With revTPSS, we obtain for cubic MnAg₃ in No. 221 (remark: not the ground state) a unit cell volume (Z = 1) of 65.77 Å³ and a volume per atom of 16.44 Å³.
With rev-vdW-DF2, we obtain for PrNdSb4 in C2/m a conventional cell volume (24 atoms) of 706.8 Å³.
Calculations on triclinic SnZrSiGeO₇ in No. 1 with MACE-MPA-0 (machine-learned potential) yield a volume of the unit cell (11 atoms) of 151.6 Å³ and a volume per atom of 13.78 Å³.
Calculations on orthorhombic Pd₂GeSi in No. 31 with GGA-PBEsol yield a conventional cell volume of 121.5 Å³ and a number of atoms in the cell of 8.